DFT results

r2SCAN gives SrCd(SeO3)2 (P2_1/c, No. 14) an electron density of states mass of 3.7 m_e, an effective density of conduction states at 300 K of 1.8e+20 per cm³, a distance to the next conduction band of 0.00 eV, a hole mass of 5.1 m_e, a hole density of states mass of 6.3 m_e and an effective density of valence states at 300 K of 3.9e+20 per cm³.